When CrRu5Ir6 (Cmmm) is calculated with r2SCAN meta-GGA, the Cr spin moment magnitude (with SOC) is 2.48 μB. We ran r2SCAN meta-GGA on Al4Pt2Cr (R-3m) and found that its Cr spin moment magnitude (with SOC) is 3.12 μB. When CrV2Te6 (C2/m) is calculated with r2SCAN+rVV10, the Cr spin moment magnitude (with SOC) is 2.98 μB, the V spin moment magnitude (with SOC) is 1.61 μB, the Te spin moment magnitude (with SOC) is 0.16 μB and the total spin moment (SOC included) is 5.26 μB per formula unit. We ran r2SCAN meta-GGA on Ba2AmB2O6 (C2/m) and found that its Am spin moment magnitude (with SOC) is 5.91 μB and its total spin moment (SOC included) is 6.84 μB per formula unit.